Computed values

Formula	Symmetry	Method	Result
La2MgAu4Si3	P-4m2	r2SCAN	unit cell volume 202.6 Å³; number of atoms in the cell 10
TlNO2	P21	PBEsol	unit-cell volume (Z = 2) 136.0 Å³; volume per atom 17.00 Å³